Simulation summary

Calculations on C3H7N11O2 in Cc with r2SCAN+rVV10 yield an average Bader charge of C of 1.54 e, an average Bader charge of H of 0.50 e, an average Bader charge of O of -0.56 e and an average Bader charge of N of -0.63 e. With r²SCAN, we obtain for TiPdSn in P63/mmc an average Bader charge of Ti of 1.23 e, an average Bader charge of Pd of -1.08 e and an average Bader charge of Sn of -0.14 e.